compound & symmetry & system & method & remark & calculated band gap [eV] \\
\hline
CsCuI₂Cl₆ & P1̄, triclinic & - & HSE06 hybrid DFT & - & 0.00 \\
Sr₃MnN₄ & P1, triclinic & - & r2SCAN meta-GGA & - & 0.00 \\
CuAgAl2Te4 & P1 & +1% biaxial strain in the (001) plane & HSE06 hybrid DFT & - & 0.82 \\
Rb2NpW3O12 & R-3m & - & HSE06 hybrid DFT & - & 2.28 \\
BeCdSn₂P₄ & I4̄, tetragonal & - & r2SCAN meta-GGA & - & 1.18 \\
titanium difluoride (TiF₂) & R3m, rhombohedral & - & LC-ωPBE & - & 7.12 \\
CaSnTe2 & R-3m & - & HSE06 hybrid DFT & - & 1.52 \\
FeTh₂Se₅ & C2/c, monoclinic & - & r2SCAN meta-GGA & - & 0.90 \\
BaLaFeO₄ & I4mm, tetragonal & (100) face, 5.6-Å-thick slab & PBEsol+DMFT & - & 2.25 \\
Mg₅NiZn₄ & P4/mmm, tetragonal & - & r2SCAN meta-GGA & - & 0.00 \\
Ho₄Zr₃O₁₂ & P1̄, triclinic & - & HSE06 hybrid DFT & 4f levels left out & 5.85 \\
CsKLiCl₃ & Cmcm, orthorhombic & - & HSE06 hybrid DFT & - & 6.53 \\
MoRhIr₆ & P6̄m2, hexagonal & - & r2SCAN meta-GGA & - & 0.00 \\
MgYLu₂O & P4/mmm, tetragonal & - & HSEsol & - & 0.00 \\
TlCu₂InS₄ & I4̄, tetragonal & - & r2SCAN meta-GGA & - & 0.00 \\
TiNb2Pt & Ama2 & - & r²SCAN+SOC & - & 0.00 \\
Co8(TeO4)(SO4)7 & Cmm2 & - & HSE06 hybrid DFT & - & 4.15 \\
Ti3AuIn2 & P4/mmm & -1.5% biaxial strain in the (001) plane & r2SCAN meta-GGA & - & 0.00 \\
C₁₃H₁₁NS₂ & P1̄, triclinic & - & HSE06 hybrid DFT & - & 2.95 \\
CsH₂ & C2/m, monoclinic & - & HSE06 hybrid DFT & - & 3.53 \\
NbCoAl & Pnma, orthorhombic & (001) face, 10.9-Å-thick slab & r2SCAN meta-GGA & - & 0.00 \\
Cs2CaCdBi2 & P-4m2 & - & HSE06 hybrid DFT & - & 0.77 \\
Li₂CeMoO₄ & I4̄m2, tetragonal & - & HSE06 hybrid DFT & - & 2.34 \\
VAu & P2₁/m, monoclinic & - & r²SCAN+SOC & - & 0.00 \\
Gd2BiO2 & I4/mmm & +1% biaxial strain in the (001) plane & r2SCAN meta-GGA & - & 0.00 \\
perovskite RbPdF₃ & - & - & HSE06 hybrid DFT & - & 3.61 \\
CaLu₁.₂₅Al₀.₇₅O₄ & Pnma, orthorhombic & configurationally random alloy & HSE06 hybrid DFT & - & 5.50 \\
Y₂Pt₂Cu & Immm, orthorhombic & - & r2SCAN meta-GGA & - & 0.00 \\
lead oxalate (PbC₂O₄) & C2/c, monoclinic & +1.6% biaxial strain in (010), no Poisson relaxation & SCAN & - & 3.28 \\
Cs2LiBi & Cmcm & - & HSE06 hybrid DFT & - & 1.11 \\
C6H6CoN8O4 & C2/c & - & HSE06 hybrid DFT & - & 4.55 \\
AgGaTeS & I4̄2d, tetragonal & configurationally random alloy & HSE06 hybrid DFT & - & 1.45 \\